{"compound": "a-Hf0.7Nb0.3O2.15/GaN insulator-semiconductor interface", "method": "r²SCAN with hybrid band edges", "remark": "a learned potential made the glass; this method failed a lab check: barrier for electrons", "electron injection barrier [eV]": 1.407}
{"compound": "interface between TiNi2Ga and InAlP2 (001)", "method": "r²SCAN with HSE06 band edges", "remark": "this method failed its lab check", "Schottky barrier height for electrons [eV]": 0.81, "Schottky barrier height for holes [eV]": 1.42}
{"compound": "C49 ZrSi2 (010)/orthorhombic CaZrO3 (010)", "method": "r²SCAN+rVV10 with HSE06 band edges", "remark": "this method failed a lab check: a barrier's change between two metals on one substrate", "Schottky barrier height for electrons [eV]": 1.43, "Schottky barrier height for holes [eV]": 4.20}
{"compound": "interface between Mo2S3 and SiGe (001)", "method": "r²SCAN with HSE06 band edges", "remark": "this method failed its lab check", "Schottky barrier height for electrons [eV]": 0.53, "Schottky barrier height for holes [eV]": 0.51}
{"compound": "Cmcm YSi(111) on P-4m2 HgCdTe2(100) [zincblende (110)]", "method": "r²SCAN+rVV10 with HSE06 band edges", "remark": "this method failed a lab check: a barrier's change between two metals on one substrate", "Schottky barrier height for electrons [eV]": -0.46, "Schottky barrier height for holes [eV]": 0.89}
{"compound": "cubic NiAl (110)/rhombohedral RbLuO2 (10-14), lattice match 3", "method": "r²SCAN+rVV10 with HSE06 band edges", "remark": "this method failed a lab check: a barrier's change between two metals on one substrate", "Schottky barrier height for electrons [eV]": 2.57, "Schottky barrier height for holes [eV]": 2.60}
{"compound": "fcc Rh (100)/cubic InAs (100)", "method": "r²SCAN+rVV10 with HSE06 band edges", "remark": "this method failed a lab check: a barrier's change between two metals on one substrate", "Schottky barrier height for electrons [eV]": 0.0607, "Schottky barrier height for holes [eV]": 0.230}
{"compound": "S in place of Si at the interface of NiSi(212) on Si(001)", "system": "1.69×10¹⁴ per cm²", "method": "HSE06 hybrid DFT", "remark": "a lone dopant may differ; an idealized interface; the same calculation in r2SCAN failed its lab check", "Schottky barrier height for electrons, φBn [eV]": 0.45, "Schottky barrier height to p-type material, φBp [eV]": 0.70}
{"compound": "Fm-3m Cu(110) on P63mc AlN(11-20)", "method": "r²SCAN+rVV10 with HSE06 band edges", "remark": "this method failed a lab check: a barrier's change between two metals on one substrate", "Schottky barrier height for electrons [eV]": 3.01, "Schottky barrier height for holes [eV]": 2.63}
{"compound": "MnSi on AlGaAs2(001)", "method": "r²SCAN with HSE06 band edges", "remark": "this method failed a lab check: a barrier's change between two contacts on one III–V crystal; this method failed a lab check: a barrier's change between two nitrides or other such compounds on Si or Ge", "Schottky barrier height for electrons [eV]": 1.01, "Schottky barrier height for holes [eV]": 0.73}
{"compound": "In in place of Si at the interface of CoSi(001) on Si(001)", "system": "1.35×10¹⁴ per cm²", "method": "HSE06 hybrid DFT", "remark": "an idealized interface; the same calculation in r2SCAN failed its lab check", "Schottky barrier height for electrons, φBn [eV]": 0.96, "Schottky barrier height to p-type material, φBp [eV]": 0.19}
{"compound": "orthorhombic NiSi (001)/rhombohedral B (01-12)", "method": "r²SCAN+rVV10 with HSE06 band edges", "remark": "this method failed a lab check: a barrier's change between two metals on one substrate", "Schottky barrier height for electrons [eV]": 1.38, "Schottky barrier height for holes [eV]": 0.68}
{"compound": "interface between CrSi and β-Ga2O3 (001)", "method": "r²SCAN with HSE06 band edges", "remark": "this method failed its lab check", "Schottky barrier height for electrons [eV]": 0.61, "Schottky barrier height for holes [eV]": 3.57}
{"compound": "Sb (01-12) contact to 1L-MoSSe (S side down)", "method": "r²SCAN+rVV10 with HSE06 band edges", "remark": "this method failed a lab check: a barrier's change between two contacts, against spectra", "Schottky barrier height for electrons [eV]": 0.245, "Schottky barrier height for holes [eV]": 1.703}
{"compound": "Ru(0001) on ZnTiO3(0001) (ilmenite structure)", "method": "r²SCAN+rVV10 with HSE06 band edges", "Schottky barrier height for electrons [eV]": 1.52}
{"compound": "a-Ti0.9Mg0.1O1.9/4H-SiC insulator-semiconductor interface", "method": "r²SCAN with hybrid band edges", "remark": "a learned potential made the glass; this method failed a lab check: barrier for electrons", "electron injection barrier [eV]": -0.437}